Task: estimate the r2SCAN+rVV10 with HSE06 band edges result for a CoGa (110) (Pm-3m)/BaTe (100) (Fm-3m) Schottky contact (remark: this method failed a lab check: a barrier's change between two metals on one substrate).
Answer: Ec − EF at the interface 0.475 eV and EF − Ev at the interface 1.57 eV

Task: estimate the r2SCAN with HSE06 band edges result for a Zn contact on Ga2AsSb (110) (remark: this method failed a lab check: a barrier's change between two contacts on one III–V crystal; this method failed a lab check: a barrier's change between two nitrides or other such compounds on Si or Ge).
Answer: Ec − EF at the interface 0.128 eV and EF − Ev at the interface 0.283 eV